Simulation summary

Ti₂ZrNbO₈ [C222] / DFT-PBE / unit cell volume (24 atoms): 308.9 Å³ / volume per atom: 12.87 Å³
MgHf₂Nb [Pmm2] / SevenNet-0 (machine-learned potential) / volume of the conventional unit cell: 252.4 Å³ / number of formula units Z: 3
ordered W₀.₅Mo₀.₅O₃ [R3m] / DFT-HSE06 / conventional cell volume (hexagonal axes, 24 atoms): 335.4 Å³ / volume per atom: 13.97 Å³
Li₂HgSiO₄ [I4̄2m] / DFT-r2SCAN / unit cell volume (Z = 2): 177.3 Å³
WAl₃ [P4/mmm] / DFT-PBEsol / unit cell volume: 62.27 Å³ / number of atoms in the cell: 4
Na₃EuF₆ [R3̄] / DFT-r2SCAN / conventional cell volume (hexagonal axes, Z = 3): 459.0 Å³ / volume per atom: 15.30 Å³
AlIn3P4 [P-43m] / PET-OMAD-S (machine-learned potential) / unit cell volume: 192.4 Å³ / number of formula units Z: 1
PtSiS [Pbca] / DFT-r2SCAN / cell volume V: 397.7 Å³ / number of formula units Z: 8
Nb₃Ta₂W₃ [Immm] / DFT-r2SCAN / unit-cell volume (Z = 2): 273.9 Å³
Cr₂₂VReO₇₂ [Pm] / r²SCAN+rVV10 / conventional cell volume (96 atoms): 1320 Å³
ZrTa₃SiGe₃Te₄ [Cm] / r²SCAN+D3(BJ) / volume of the conventional unit cell (Z = 2): 525.2 Å³
ScGaO₃ [R3c] / DFT-PBE / volume of the unit cell (hexagonal axes): 331.3 Å³ / number of atoms in the cell: 30 / volume per atom: 11.04 Å³
Co₅ZnGe₃ [P6₃/mcm] / DFT-r2SCAN / cell volume (18 atoms): 212.0 Å³
α-ThSi2-type lanthanum disilicide / DFT-PBE / cell volume V (12 atoms): 261.1 Å³
InBiSe₂ [C2/m] / DFT-PBEsol / unit cell volume: 483.7 Å³ / number of formula units Z: 4
LiCrO2 [Fd-3m] / r²SCAN+U / unit cell volume (64 atoms): 556.8 Å³ / volume per atom: 8.700 Å³
Pb3SeTe2 [Immm] / DFT-PBEsol / unit-cell volume: 380.8 Å³ / number of atoms in the cell: 12
LaYOsMg [F4̄3m] / DFT-PBE / cell volume V: 381.8 Å³ / number of formula units Z: 4
CoCuAl₂ [Pmc2₁] / optPBE-vdW / unit cell volume (Z = 2): 102.9 Å³ / volume per atom: 12.86 Å³
La4BiO4I [Cmmm] / r²SCAN+rVV10 / volume of the conventional unit cell: 454.8 Å³ / number of atoms in the cell: 20
B1 gallium antimonide / DFT-r2SCAN / conventional cell volume: 189.2 Å³ / number of atoms in the cell: 8
Ba₂PdTe [R3̄m] / r²SCAN+rVV10 / cell volume V (hexagonal axes): 460.4 Å³ / number of atoms in the cell: 12 / volume per atom: 38.37 Å³
ordered CGe₀.₅Si₀.₅ [C2/m] / DFT-PBEsol / unit cell volume (16 atoms): 178.1 Å³
CdSiNSb [P3m1] / DFT (LDA) / conventional cell volume: 80.98 Å³ / number of atoms in the cell: 4 / volume per atom: 20.25 Å³